First-principles data

Mn₂SiO₄ (R3̄) | HSE06 | calculated least direct gap 4.02 eV
YNaP₂O₇ (P2₁) | r²SCAN | volume 14 Å³ per atom